Formula  Space group  Functional  Result
TlNdTe2  R-3m  DFT (PBEsol)  unit cell volume (hexagonal axes) 413.2 Å³; number of atoms in the cell 12; volume per atom 34.43 Å³
GaB3N2P2  P3m1  rev-vdW-DF2  cell volume (Z = 1) 110.3 Å³; volume per atom 13.78 Å³
Ta16AgAu  No. 12  DFT (PBEsol)  unit cell volume 631.9 Å³; number of atoms in the cell 36; volume per atom 17.55 Å³
ordered Hf0.5Ti0.5CoSb  No. 160  DFT (PBEsol)  unit cell volume (hexagonal axes, 18 atoms) 309.7 Å³
CaPdAu4  No. 216  DFT (PBEsol)  unit cell volume 451.1 Å³; number of atoms in the cell 24
B2 TiCo  Pm-3m  r2SCANh  unit cell volume 27.10 Å³; number of atoms in the cell 2
Cu4SnS5  I-4  DFT (r2SCAN)  unit cell volume (Z = 2) 375.8 Å³; volume per atom 18.79 Å³
GdAl2  Fd-3m  DFT (r2SCAN)  unit cell volume 491.0 Å³; number of atoms in the cell 24